crystal & symmetry & case & theory & remark & computed band gap [eV] & measured \\
\hline
CuAu$_{5}$ & P4/mmm, tetragonal & (110) face, 8.1 Å film & r2SCAN+SOC & - & 0.0 & - \\
Ca3AuSb2 & Pnma & - & r2SCAN+rVV10 & - & 0.0 & - \\
KB$_{3}$S$_{5}$ & P1, triclinic & +2.4% uniaxial strain along [010] & evGW0@r2SCAN & - & 4.7 & - \\
GeAt$_{2}$ & P6$_{3}$mc, hexagonal & - & r2SCAN+rVV10 & - & 1.5 & - \\
InCsP & C2/m, monoclinic & - & HSE & - & 1.1 & - \\
C$_{5}$H$_{8}$AgBrN$_{2}$ & C2/m, monoclinic & - & HSE & - & 3.6 & - \\
B5P2AsSb2 & Imm2 & - & HSE & - & 1.2 & - \\
AlRu$_{3}$Ti$_{2}$ & P4/mmm, tetragonal & - & HSE12s+SOC & - & 0.0 & - \\
Mn$_{2}$HgCd$_{3}$Te$_{6}$ & P3m1, trigonal & - & GW (G0W0@r2SCAN) & not the ground state & 1.1 & - \\
Fe$_{2}$AcI$_{8}$ & Cm, monoclinic & - & r2SCAN+U+rVV10 & - & 0.9 & - \\
Zn$_{5}$Cd$_{3}$Se$_{4}$Te$_{4}$ & R3m, rhombohedral & - & HSE & - & 0.9 & - \\
Sr2CaAl3 & P4/mmm & on the lattice of Sr2CaMg3 & OFR2 & - & 0.0 & - \\
ordered Ba0.5Ca0.5Y2O4 & F-43m & - & HSE & - & 5.3 & - \\
C$_{5}$H$_{12}$S$_{4}$ & I$\bar{4}$, tetragonal & - & LDA & - & 4.0 & - \\
Hf2VIr3 & R-3m & - & r²SCAN & - & 0.0 & - \\
Cs2Cr4O13 & P21/c & - & r²SCAN & - & 2.0 & - \\
HfCr$_{2}$K$_{3}$Se$_{6}$ & C2/m, monoclinic & - & r2SCAN+rVV10 & - & 0.0 & - \\
Ta$_{3}$TeCl$_{7}$ & P$\bar{3}$m1, trigonal & - & r2SCAN+rVV10 & - & 0.9 & - \\
Er$_{2}$SiBr$_{2}$ & P$\bar{3}$m1, trigonal & - & HSE & 4f levels left out & 0.3 & - \\
TaNiGa & P-62m & -2% biaxial strain in the (0001) plane & TM & - & 0.0 & - \\
CdMgBeSSe$_{2}$ & Pmn2$_{1}$, orthorhombic & 2 + 2 superlattice & evGW0@PBEsol & - & 2.9 & - \\
zirconium triselenide & P2$_{1}$/m, monoclinic & - & HSE06+D3(BJ) & - & 0.7 & optical gap = 1.25 eV (ZrSe3 type) \\
Mo$_{8}$Sr$_{5}$Ba$_{3}$O$_{24}$ & P222, orthorhombic & - & HSE & - & 1.1 & - \\
Hg$_{3}$CdS$_{4}$ & P$\bar{4}$3m, cubic & on the lattice of MgHg3S4 & HSE12 & - & 1.2 & - \\